Simulation summary

When Co1 Fe1 Mn1 Ni1 (Pmmm, orthorhombic) is calculated with PW91 (remark: another spin order may be lower), the magnetic moment is 8.66 μB/formula unit.
When I4 Sr1 (P-1, triclinic) is calculated with r2SCAN, the net moment is 0.00 μB per formula unit.
We ran r2SCAN on H6 Ir2 Li1 Sc1 (Fm-3m, cubic) and found that its magnetic moment per formula unit is 0.00 μB.
We ran HSE06 on rhombohedral EuOF (remark: other calculations of this phase find no net moment) and found that its net moment is 6.0 μB/formula unit.